Computed values

With r2SCAN, we obtain for Ti2Rh3Ir3 intermetallic in #6 a resistivity × MFP, worst axis of 10.8 ×10⁻¹⁶ Ω m².